Calculated properties

[optB86b-vdW] 3R-CuInO2: computed min. direct gap = 0.71 eV
[r²SCAN+rVV10] PbTiO4 in C2/c, monoclinic: computed min. direct gap = 1.87 eV
[hybrid DFT (HSE06)] Ag5Cr2F12 in C2/m, monoclinic: computed min. direct gap = 1.98 eV
[hybrid DFT (HSE06)] GaTa2V2Se8 in Imm2, orthorhombic: computed min. direct gap = 1.11 eV
[r²SCAN+rVV10] InGaI3 in P21/m, monoclinic: computed min. direct gap = 1.65 eV
[hybrid DFT (HSE06)] NaPb2LaSe4 in P2/m, monoclinic: computed min. direct gap = 1.91 eV, computed SOC-corrected band gap = 1.46 eV, computed SOC-corrected minimum direct gap = 1.46 eV
[hybrid DFT (HSE06)] Ag3Sn2Ge3P6 in I-43m, cubic: computed min. direct gap = 0.53 eV, computed SOC-corrected band gap = 0.49 eV, computed SOC-corrected minimum direct gap = 0.52 eV
[hybrid DFT (HSE06)] Na2YMoO4(PO4) in Ibca, orthorhombic: computed min. direct gap = 5.76 eV, computed SOC-corrected band gap = 5.76 eV
[hybrid DFT (HSE06)] Ca2AlVO6 in Cc: computed min. direct gap = 2.74 eV
[hybrid DFT (HSE06)] Tl3MgHg2F9 in P-3m1: computed min. direct gap = 4.70 eV, computed SOC-corrected band gap = 4.49 eV, computed SOC-corrected minimum direct gap = 4.53 eV
[DFT (r2SCAN)] Li3ReH8 in Cm, monoclinic: computed min. direct gap = 2.62 eV, computed SOC-corrected band gap = 2.55 eV
[hybrid DFT (HSE06)] MgOsSe4 in Pna21: computed min. direct gap = 0.83 eV
[r²SCAN+rVV10] Au2SiS3 in Cmc21, orthorhombic: computed min. direct gap = 1.79 eV, computed SOC-corrected band gap = 1.21 eV
[hybrid DFT (HSE06)] CsK3Au2H6 in P-3m1: computed min. direct gap = 2.27 eV, computed SOC-corrected band gap = 2.27 eV, computed SOC-corrected minimum direct gap = 2.27 eV
[GW (G0W0 from r²SCAN)] CaCu2O4 in Pbcm: computed min. direct gap = 1.99 eV, Z factor at the valence band edge = 0.65, QP weight at the CBM = 0.66, computed SOC-corrected band gap = 1.93 eV, computed SOC-corrected minimum direct gap = 1.99 eV
[hybrid DFT (HSE06)] Cs2SnBr2F4 in I4/mmm: computed min. direct gap = 4.85 eV, computed SOC-corrected band gap = 4.73 eV, computed SOC-corrected minimum direct gap = 4.73 eV